First-principles data

According to linear response in r2SCAN, the Zr-Zn-Al compound ZrZnAl2 (space group P4/mmm, tetragonal) has an electron-phonon coupling λ of 0.18. At the linear response in PBEsol level, the copper arsenide CuAs (space group P6_3/mmc, hexagonal) shows an electron-phonon coupling λ of 0.72. At the linear response in PBEsol level, cubic perovskite BaNbO3 shows an electron-phonon coupling λ of 0.19. At the linear response in r2SCAN level, the lanthanum mercury oxide La3HgO2 (space group Immm, orthorhombic) shows an electron-phonon coupling λ of 0.53. At the linear response in r2SCAN level, the vanadium molybdenum germanide V5MoGe2 (space group P-4m2, tetragonal) (spin-orbit: if heavy) shows an electron-phonon coupling λ of 1.05. At the linear response in r2SCAN level, Zr2CO (space group R-3m) (spin-orbit: if heavy) shows an electron-phonon coupling λ of 0.47. According to linear response in r2SCAN, La4Zn2O (space group I4/mmm) has an electron-phonon coupling λ of 0.25.